| formula | space group | method | L* | colour parameter a* | CIELAB yellow-blue coordinate b* | chroma in the CIE L*a*b* colour space |
|---|---|---|---|---|---|---|
| YCuAu4Ga2 | R-3m | DFT-r2SCAN | 84 | 7 | 8 | 10 |